{"compound": "TlRbLi2TeSe", "space_group": "Pm", "system": "m/n superlattice, m = 2, n = 2", "method": "CAM-B3LYP", "theoretical bandgap energy [eV]": 4.5}
{"compound": "Ni3FeSe4", "space_group": "P-43m", "method": "r2SCAN+U and HSE06", "remark": "signs depend on the cell's orientation", "piezoelectric matrix element e11 (stress-charge form) [C/m²]": 0.04, "piezoelectric matrix element e12 (stress-charge form) [C/m²]": -0.11, "piezoelectric matrix element e13 (stress-charge form) [C/m²]": -0.01, "piezoelectric matrix element e14 (stress-charge form) [C/m²]": 0.14, "piezoelectric matrix element e15 (stress-charge form) [C/m²]": -0.03, "piezoelectric matrix element e16 (stress-charge form) [C/m²]": 0.10}
{"compound": "Cu2W4O13", "space_group": "P1", "method": "r2SCAN meta-GGA", "mass per unit volume [g/cm3]": 7.23, "E_hull (compound itself excluded from the hull) [meV per atom]": 38, "cohesive energy [eV atom⁻¹]": 6.02}
{"compound": "Cr3FeIr12", "space_group": "P4/mmm", "method": "r2SCAN meta-GGA", "Cr-3d N(EF) per eV per Cr atom": 0.81, "Fe-3d N(EF) per eV per Fe atom": 0.62, "Ir-5d N(EF) per eV per Ir atom": 0.72}
{"compound": "Y24Al7OsO48", "space_group": "Cm", "method": "PBE0", "remark": "the magnetic order is undecided", "maximum local magnetic moment [μ_B]": 0.29, "magnetisation μ0M [T]": 0.01}
{"compound": "TaMoTe4", "space_group": "Pmn21", "method": "r2SCAN+rVV10", "G [GPa]": 21.4, "elastic modulus [GPa]": 55.9, "negative ratio of transverse to axial strain": 0.31, "mass per unit volume [g/cm3]": 8.36, "bulk modulus −V(∂P/∂V) [GPa]": 42.8, "universal anisotropy": 8.2}
{"compound": "MgCu2In", "space_group": "Fm-3m", "method": "PET-OMAD-S (machine-learned potential)", "remark": "without LO-TO splitting", "ω_max(Γ) [1/cm]": 246}
{"compound": "2H-CrSe2", "method": "r2SCAN+rVV10", "ratio of bulk to shear moduli (K/G)": 1.69, "longitudinal sound velocity [km s⁻¹]": 3.46, "transverse acoustic velocity [km s⁻¹]": 1.99, "average acoustic velocity [km s⁻¹]": 2.21, "Debye temperature [K]": 242, "minimum phonon thermal conductivity [W m-1 K-1]": 0.56}
{"compound": "chalcopyrite In0.5Ga0.5P", "system": "O substitutional on P (O_P)", "method": "r2SCAN with HSE06 band edges", "remark": "further charges may be stable", "(-1/+1) thermodynamic transition level above the valence band edge [eV]": 1.13, "(-1/+1) thermodynamic transition level below the conduction band edge [eV]": 0.84}
{"compound": "BaAu2O4", "space_group": "I41/a", "method": "r2SCAN meta-GGA", "O NQCC (absolute value) [MHz]": 8.97, "position of the highest-frequency peak in the oxygen NQR spectrum [MHz]": 2.45}
{"compound": "Sr2NbN3", "space_group": "C2/c", "system": "interstitial N, in the growth that favours it most", "method": "r2SCAN with HSE06 band edges", "remark": "further charges may be stable", "defect formation enthalpy with the Fermi energy at midgap [eV]": 1.77}
{"compound": "Pd4Zn2InSn", "space_group": "P4/mmm", "method": "r2SCAN meta-GGA", "color coordinate L*": 74, "CIE 1976 a* coordinate": 22, "b*": 16, "CIE 1976 a,b chroma": 27}
{"compound": "ordered Ga1.75Al0.25O3", "space_group": "P-1", "system": "Mg substitutional on Al (Mg_Al)", "method": "DD-RSH-CAM", "remark": "further charges may be stable", "(-1/0) thermodynamic transition level above the valence band edge [eV]": 1.96, "(-1/0) thermodynamic transition level below the conduction band edge [eV]": 3.99}
{"compound": "In2S3", "space_group": "Cmc21", "method": "r2SCAN and r2SCAN+rVV10", "εs": 11, "measured": "In2S3 (β, I41/amd): static permittivity 13.5 (300 K, n-type)"}
{"compound": "Cs2PtCl6(111) [Fm-3m] on a HfS2(0001) [P-3m1] substrate", "method": "r2SCAN+rVV10 with HSE06 band edges", "valence band discontinuity ΔEv (positive if higher in Cs2PtCl6) [eV]": -0.642, "conduction band discontinuity ΔEc (positive if higher in Cs2PtCl6) [eV]": 0.667}
{"compound": "LaCo3Cr4O12", "space_group": "Im-3", "system": "at 600 kelvin", "method": "r2SCAN+U", "100 × F_cubic/F_harmonic at classical thermal displacements": 19, "% of heat-carrying phonon scattering from 4ph processes": 6, "percentage contribution of tunneling to thermal conductivity": 11}
{"compound": "B19 WIr", "method": "PBEsol+SOC", "relative increase in electrical resistivity with temperature at room temperature [% per K]": 0.36, "electrical resistivity at 77 K [μΩ cm]": 1.9, "lowest 8 nm nanowire resistivity among the three axes at room temperature [μΩ cm]": 18, "current-weighted carrier mean free path ℓ (300 K) [nm]": 7.6, "transport relaxation time τtr (Drude model, 300 K) [fs]": 11, "electronic thermal conductivity from the Wiedemann–Franz law at room temperature [W m-1 K-1]": 58}
{"compound": "Ir2InGa2", "space_group": "P4/mbm", "method": "r2SCAN meta-GGA", "main component Vzz of the EFG tensor at In [×10²¹ V/m²]": 26.4, "asymmetry parameter η of the In EFG tensor": 0.00, "In NQCC (absolute value) [MHz]": 493, "position of the highest-frequency peak in the indium NQR spectrum [MHz]": 82.2, "main component Vzz of the EFG tensor at Ga [×10²¹ V/m²]": -6.10, "asymmetry parameter η of the Ga EFG tensor": 0.65}
{"compound": "BaPd3Ga2", "space_group": "P6/mmm", "system": "(10-11) surface", "method": "r2SCAN meta-GGA", "γ_surf [J m⁻²]": 1.1}
{"compound": "Ti5MoN6", "space_group": "P63/mmc", "method": "r2SCAN meta-GGA", "incompressibility [GPa]": 304}
{"compound": "TiNb2N3", "space_group": "P63/mmc", "method": "vdW-DF3-opt2", "average volume per atom [Å3/atom]": 10}
{"compound": "Pr2Ta2O7Cl2", "space_group": "C2/m", "method": "r2SCAN meta-GGA", "avg. on-site spring constant k of Pr [N/m]": 202, "avg. on-site spring constant k of Ta [N/m]": 506, "avg. on-site spring constant k of O [N/m]": 213, "avg. on-site spring constant k of Cl [N/m]": 83}
{"compound": "GaN", "system": "(10-10) in-plane biaxial strain of +3%", "method": "DFT (PBEsol)", "εs": 11, "measured": "unstrained GaN (wurtzite, P63mc): static permittivity 8.9 (298 K)"}
{"compound": "Rh2(SO4)3", "space_group": "R-3", "system": "holes", "method": "r2SCAN+SOC", "remark": "The holes are so heavy that they may hop rather than move in bands, which the calculation assumes", "Seebeck coefficient (1e+18 cm⁻³ doping, 600 K) [uV/K]": 838, "Seebeck coefficient (1e+19 cm⁻³ doping, 600 K) [uV/K]": 640, "Seebeck coefficient (1e+20 cm⁻³ doping, 600 K) [uV/K]": 442, "Seebeck coefficient (1e+21 cm⁻³ doping, 600 K) [uV/K]": 242}